Calculated properties

[MACE-MPA-0 (machine-learned potential)] BaPt2Ga2 in P4/nmm, tetragonal: unit-cell volume = 216.1 Å³, number of atoms in the cell = 10
[DFT (PBEsol)] Ta3NbO10 in Pm, monoclinic: unit-cell volume = 193.3 Å³, number of atoms in the cell = 14